{"formula": "BaIrZn2In", "sg": "P4/mmm", "xc": "r²SCAN", "average interband ε₂ between 800 and 2500 nm": 3.9}
{"formula": "hexagonal LaHfAu2Ga2", "sg": "P-6m2", "xc": "r²SCAN", "average interband ε₂ between 800 and 2500 nm": 25}
{"formula": "tetragonal La3Co2B2N3", "sg": "I4/mmm", "xc": "r²SCAN", "average interband ε₂ between 800 and 2500 nm": 9.5}
{"formula": "Zr4AlSn", "sg": "I422", "xc": "r²SCAN", "average interband ε₂ between 800 and 2500 nm": 30}
{"formula": "rhombohedral CaPt6Al12", "sg": "R-3m", "xc": "r²SCAN", "average interband ε₂ between 800 and 2500 nm": 25}
{"formula": "tetragonal U3Si2C2", "sg": "I4/mmm", "xc": "r²SCAN", "average interband ε₂ between 800 and 2500 nm": 32}
{"formula": "rhombohedral AgAu8Zn6", "sg": "R-3", "xc": "r²SCAN", "average interband ε₂ between 800 and 2500 nm": 60}
{"formula": "tetragonal Zr2CuIn", "sg": "I4/mmm", "xc": "r²SCAN", "average interband ε₂ between 800 and 2500 nm": 38}
{"formula": "hexagonal Zr3NiRh2Al3", "sg": "P-62m", "xc": "r²SCAN", "average interband ε₂ between 800 and 2500 nm": 31}
{"formula": "tetragonal NbPd15Sn4", "sg": "P4/mmm", "xc": "r²SCAN", "average interband ε₂ between 800 and 2500 nm": 49}
{"formula": "tetragonal CaAu8Ga4", "sg": "I4/mmm", "xc": "r²SCAN", "average interband ε₂ between 800 and 2500 nm": 48}
{"formula": "monoclinic calcium diantimonide", "sg": "P2_1/m", "xc": "r2SCAN+rVV10", "average interband ε₂ between 800 and 2500 nm": 23}
{"formula": "tetragonal Y3RhPd2", "sg": "P4/mmm", "xc": "r²SCAN", "average interband ε₂ between 800 and 2500 nm": 18}
{"formula": "tetragonal Sm2CdGe2", "sg": "P4/mbm", "xc": "r²SCAN", "average interband ε₂ between 800 and 2500 nm": 19}
{"formula": "tetragonal SrIrSiN", "sg": "P4/nmm", "xc": "r²SCAN", "average interband ε₂ between 800 and 2500 nm": 12}
{"formula": "rhombohedral Sr2IrZn", "sg": "R3m", "xc": "r2SCAN+rVV10", "average interband ε₂ between 800 and 2500 nm": 20}